DFT (r2SCAN) gives LaY₁₅O₂₄ (C2) (remark: signs depend on the cell's orientation) a piezo constant e14 of 0.00 C m⁻², a piezo constant e16 of 0.06 C m⁻², a piezo constant e21 of 0.08 C m⁻², a piezo constant e22 of 0.07 C m⁻², a piezo constant e23 of 0.04 C m⁻² and a piezo constant e25 of 0.00 C m⁻².
DFT (r2SCAN) gives monoclinic Cu₂SiS₃ (Cc) (remark: signs depend on the cell's orientation) a piezo constant e11 of -0.14 C m⁻², a piezo constant e12 of -0.04 C m⁻², a piezo constant e13 of 0.03 C m⁻², a piezo constant e15 of 0.04 C m⁻², a piezo constant e24 of -0.03 C m⁻² and a piezo constant e26 of -0.03 C m⁻².